## Cs2Zn3TeS3 (space group C2)
HSEsol results
magnetic moment: 0.00 μ_B/atom

## Tl2MgI2Cl2 (space group I4/mmm)
r2SCAN+rVV10 results
magnetic moment: 0.00 μ_B/atom

## LiSe (space group P63/mmc)
r²SCAN results
magnetic moment: 0.00 μ_B/atom

## NaRh3O4 (space group Pm-3n)
GGA-PBE results
magnetic moment: 0.21 μ_B/atom

## La2CrTcO8 (space group P-1)
r²SCAN results
magnetic moment: 0.00 μ_B/atom

## Na2MnPdF6 (space group P21/c)
r2SCAN+U results
magnetic moment: 0.30 μ_B/atom

## Zr2CBr2 MXene
r2SCAN+rVV10 results
magnetic moment: 0.00 μ_B/atom

## Y3GaO6 (space group Cmc21)
HSE results
magnetic moment: 0.00 μ_B/atom

## Li3TlI4 (space group I-42m)
HSEsol results
magnetic moment: 0.00 μ_B/atom

## boric oxide (space group P21/m)
r2SCAN+rVV10 results
magnetic moment: 0.00 μ_B/atom

## ScFe2Co (space group R-3m)
GGA-PBE results
magnetic moment: 1.25 μ_B/atom

## YCo2B2C (space group I4/mmm)
GGA-PBE results
magnetic moment: 0.00 μ_B/atom